Calculated properties

r²SCAN gives triclinic VRu2Ir (space group P1, no. 1) a total spin moment of 0.00 μB/formula unit. PBE+U predicts that orthorhombic RbK2Fe2O4 (space group Fdd2, no. 43) (remark: another spin order may be lower) has a magnetic moment of 9.0 μB per formula unit.